Computed values

sX-LDA run on monoclinic ordered LiTe0.5S1.5(001) surface (P21/c), 11.5 Å film finished: surface ionization potential = 5.99 eV
r²SCAN run on tetragonal ordered Ge0.75Si0.25(100) surface (P-4m2), top layer GeSi, then 2 Ge, from the bulk band edges finished: surface ionization potential = 4.94 eV
HSE06 run on arsenopyrite (iron arsenic sulfide), (010) face, top layer AsS, then Fe, from the bulk band edges finished: surface ionization potential = 5.63 eV
r²SCAN run on cubic ordered Ba0.25Sr0.75O(210) surface (Pm-3m), top layer SrO (out of BaSrO2), then Sr2O2, from the bulk band edges finished: surface ionization potential = 3.53 eV
r²SCAN+rVV10 run on monoclinic PdSiSe3(001) surface (C2/m), top layer Se, then Si, from the bulk band edges finished: surface ionization potential = 5.78 eV
r²SCAN run on hexagonal InGaO3 (P63/mmc), (0001) surface, ending in half a plane of GaO over O, from the bulk band edges finished: surface ionization potential = 7.21 eV
HSE06 run on monoclinic NaCr3O8(10-1) surface (C2/m), top layer 2 O, then 2 O and Cr, from the bulk band edges finished: surface ionization potential = 8.39 eV
r²SCAN run on tetragonal Sr2Cu2CoO2S2(101) surface (I4/mmm), top layer a half-occupied layer of Sr, then O, from the bulk band edges finished: surface ionization potential = 2.50 eV
r²SCAN run on CaCuP4O12 (C2/c), (11-1) surface, ending in O (out of PO) over half a plane of P, 3 O, P (out of PO) and O, from the bulk band edges finished: surface ionization potential = 8.19 eV
sX-LDA run on rhombohedral AlBN2(11-20) surface (R3m), 8.5 Å film finished: surface ionization potential = 5.88 eV
MGGAC run on copper indium sulfide (CuInS2), (010)-oriented film, about 8 Å thick (on the ordered crystal's own axes), with O for the outermost S finished: ionization potential = 4.84 eV
r²SCAN+rVV10 run on orthorhombic HgGeSe(010) surface (Pmn21), top layer Ge, then Se, from the bulk band edges finished: surface ionization potential = 4.85 eV
r²SCAN+rVV10 run on monoclinic BiTe2(001) surface (C2/m), top layer Te, then Bi, from the bulk band edges finished: surface ionization potential = 4.68 eV
HSE06 run on MgHg2CdTe4 (I-42m), (102) surface, ending in MgHg2CdTe4 over MgHg2CdTe4, from the bulk band edges finished: surface ionization potential = 5.64 eV